| Formula | Space group | System | Theory | Result |
|---|---|---|---|---|
| In(NO3)3 | Cc | - | DFT-r2SCAN | maximum Pockels coefficient r_max 4.05 pm/V; largest EO figure of merit n³r 14.9 pm/V; largest electro-optic n³r normalised to the permittivity along the field 2.67 pm/V |
| In2AlAs3 | I-4m2 | holes | HSE06+SOC | S at carrier concentration 1e+18 cm⁻³ and T = 900 K 623 uV/K; S at carrier concentration 1e+19 cm⁻³ and T = 900 K 430 uV/K; S at carrier concentration 1e+20 cm⁻³ and T = 900 K 246 uV/K; S at carrier concentration 1e+21 cm⁻³ and T = 900 K 107 uV/K |